Simulation summary

[PBEsol+DMFT] ordered Ta₃W₀.₅Mo₀.₅ (Fmmm): electronic specific heat coefficient = 10.772 mJ/(mol K²)
[PBEsol+DMFT] Co2WAl2 (I4/mmm): electronic specific heat coefficient = 30.450 mJ/(mol K²)
[PBEsol+DMFT] TiTa (Pmmn): electronic specific heat coefficient = 6.256 mJ/(mol K²)
[PBEsol+DMFT] ordered TaMo₀.₅W₀.₅S₄ (Pmm2): electronic specific heat coefficient = 5.472 mJ/(mol K²)
[PBEsol+DMFT] Co₂NiAl₄ (R3m), (112̄0) surface, slab thickness = 4.1 Å: electronic specific heat coefficient = 105.98 mJ/(mol K²)
[PBEsol+DMFT] VFeCoGa (F4̄3m), -0.8% uniaxial strain parallel to [001]: electronic specific heat coefficient = 25.984 mJ/(mol K²)
[PBEsol+DMFT] Cr₃Al (Fm3̄m), lattice fixed to that of Co₃Al: electronic specific heat coefficient = 14.480 mJ/(mol K²)
[PBEsol+DMFT] CaTaNbFe₃ (I4/mmm), lattice fixed to that of CaTaNbRu₃: electronic specific heat coefficient = 17.790 mJ/(mol K²)